Simulation summary

Hf4RhZn (P4/mmm) | PET-MAD-S 1.6 (machine-learned potential) | cell volume V (6 atoms): 114.4 Å³
GaIrNSr2 (P4/mmm) | LDA | cell volume V: 104.9 Å³ | number of formula units Z: 1
Mg4S2SeTe (Cm) | HSE06 | cell volume V: 417.2 Å³ | number of formula units Z: 2
Ge4HfNb2Ta2Zr3 (C2) | HSE06 | cell volume V: 442.6 Å³ | number of formula units Z: 2 | volume per atom: 18.44 Å³
NiO12Re2Sr4 (R-3m) | r²SCAN+U | cell volume V (hexagonal axes): 707.9 Å³ | number of formula units Z: 3
Ni2W2Si3Ge (P4mm) | HSE06 | cell volume V: 104.1 Å³ | number of formula units Z: 1
cerium tritelluride (Cmcm) | r²SCAN+D4 | cell volume V: 508.2 Å³ | number of atoms in the cell: 16 | volume per atom: 31.76 Å³
InSb3Ti2 (P-4m2) | PBEsol | cell volume V: 127.3 Å³ | number of atoms in the cell: 6
AlPd5 (Cmmm) | PET-OMat-S (machine-learned potential) | cell volume V: 180.0 Å³ | number of atoms in the cell: 12
Ag2AlCuSc4 (R-3m) | LDA | cell volume V (hexagonal axes, Z = 3): 427.4 Å³
B2FeNi (Amm2) | PBE | cell volume V: 64.12 Å³ | number of formula units Z: 2
CaPb2Ti2 (P4/nmm) | PBEsol | cell volume V (Z = 2): 251.7 Å³ | volume per atom: 25.17 Å³
ordered Al0.25Ga0.75P0.75As0.25 (Cm) | r²SCAN | cell volume V: 334.6 Å³ | number of atoms in the cell: 16
La3ZnIn2 (P4/mmm) | PBEsol | cell volume V: 167.8 Å³ | number of atoms in the cell: 6
Hf3N5OTa (P1) | HSE06 | cell volume V (20 atoms): 249.8 Å³
Cu2Li7Nb3S12 (P-42m) | r²SCAN | cell volume V (24 atoms): 625.2 Å³